How well do first-principles methods describe LaSe (Fm-3m)?

### Heat capacity at 300 K
| source | value | notes |
|---|---|---|
| a learned potential, quasi-harmonic to first order, at constant pressure, without any electrons' part, on a structure that the potential relaxed and DFT didn't | 49 J/(K mol LaSe) | calculated |
| lab | 11.757 cal/(mol K) | heat capacity, 298 K |